Calculated properties

formula & space group & method & result \\
\hline
Pt$_{2}$Co & Cm & r2SCAN & volume of the conventional unit cell (Z = 4) 170.5 Å³ \\
Ni$_{4}$Co$_{3}$Mo & I4/mmm & r2SCAN & unit cell volume (16 atoms) 178.9 Å³; volume per atom 11.18 Å³ \\